DFT results

formula & space group & method & remark & net moment per formula unit [μB] \\
\hline
Ru$_2$CoNi & #47 & DFT (PBE) & another spin order may be lower & 1.46 \\
Ti3Ni4As4 & Pm & r2SCAN+rVV10 & - & 0.00 \\
Mg$_3$(BO$_3$)(CO$_3$)(OH) & #4 & hybrid DFT (HSE06) & - & 0.00 \\
CsSH & #87 & DFT (r2SCAN) & - & 0.00 \\